First-principles data

At the DFT (r2SCAN) level, Y4Co4Ga intermetallic in C2/m, No. 12 (remark: the magnetic order is undecided) shows a magnetic moment per formula unit of 3.35 μB.

At the DFT (r2SCAN) level, chromium phosphide (Cr2P) in Fm-3m, No. 225 (remark: another spin order may be lower) shows a total spin moment of 6.19 μB per formula unit.

According to DFT (r2SCAN), lithium oxide (LiO2) in Pbca, No. 61 (remark: the magnetic order is undecided) has a magnetic moment per formula unit of 0.00 μB.

At the r2SCAN+U+rVV10 level, Cu3Fe3Sc5CrO15 in P31m, No. 157 shows a net moment of 0.00 μB/formula unit.

At the hybrid DFT (HSE06) level, CeGe7O16 in C2 shows a total spin moment per formula unit of 0.00 μB.

At the DFT (r2SCAN) level, beryllium aluminum boride (Be2AlB4) in Immm, No. 71 shows a net moment of 0.00 μB/formula unit.

At the DFT (LDA) level, Co3As in Pm-3n (remark: another spin order may be lower) shows a net moment per formula unit of 4.10 μB.

According to rVV10, vanadium tin platinum sulfide (V2SnPtS8) in P3m1, No. 156 (remark: another spin order may be lower) has a total magnetic moment of 2.08 μB/formula unit.

At the DFT (r2SCAN) level, Cs2TiPCl in P-6m2, No. 187 (remark: another spin order may be lower) shows a total magnetic moment per formula unit of 1.89 μB.

At the DFT (r2SCAN) level, Mg2Mn2Fe6As5 in P4 shows a total spin moment of 8.71 μB/formula unit.

At the DFT-PBEsol level, VTiTaO6 in P42nm (remark: other calculations of this phase find no net moment) shows a magnetic moment of 2.00 μB per formula unit.

According to SCAN+rVV10, Cs2IrClBr5 in I4mm, No. 107 (remark: another spin order may be lower) has a magnetic moment of 1.00 μB/formula unit.

According to DFT (r2SCAN), SrLa2Cu6 intermetallic in P6/mmm, No. 191 has a total spin moment of 0.00 μB/formula unit.

According to hybrid DFT (HSE06), Li3Mg2NbO6 in C2/m has a total magnetic moment per formula unit of 0.00 Bohr magnetons.

At the DFT (r2SCAN) level, beryllium aluminum carbide (Be2Al7C) in P-3m1, No. 164 shows a net moment of 0.00 μB/formula unit.

At the DFT (r2SCAN) level, cobalt beryllium germanide (Co2BeGe) in Fm-3m, No. 225 shows a net magnetic moment of 0.00 μB per formula unit.

At the r2SCAN+rVV10 level, mercury tungsten oxide (Hg2WO4) in C2/c, No. 15 shows a magnetic moment per formula unit of 0.00 μB.

At the DFT (r2SCAN) level, UAu2Bi7 in C2/m shows a magnetic moment of 0.00 μB/formula unit.

At the DFT (r2SCAN) level, CoRu2Al3 intermetallic in P4/mmm, No. 123 shows a total magnetic moment of 0.00 μB/formula unit.

At the DFT-PBEsol level, SmMn2Sn2 intermetallic in I4/mmm, No. 139 (remark: not the ground state) shows a total spin moment of 11.95 μB/formula unit.

According to HSE12s, VPtSSe3 in Pm, No. 6 (remark: another spin order may be lower) has a total magnetic moment of 1.00 μB per formula unit.

At the DFT (r2SCAN) level, CaLuAlO4 in C2 shows a net magnetic moment of 0.00 μB/formula unit.

According to DFT-PBEsol, Li6LaCeBi4 intermetallic in C2/m, No. 12 (remark: another spin order may be lower) has a magnetic moment per formula unit of 0.94 μB.

According to DFT (LDA), lanthanum iron aluminum oxide (LaFeAl2O6) in P4/mmm, No. 123 (remark: not the ground state) has a magnetic moment per formula unit of 4.99 μB.